Computed values

| Compound | Space group | Theory | Volume of the conventional unit cell (Z = 4) [Å³] |
|---|---|---|---|
| rock-salt hafnium carbide | Fm-3m | r²SCAN | 99.51 |